Computed values

PBEsol+D3(BJ) predicts that In₂Ga₄TeS₃Se₂ (Cm) (+4.5% shear strain between [010] and [001]) has a calculated bandgap energy of 1.18 eV.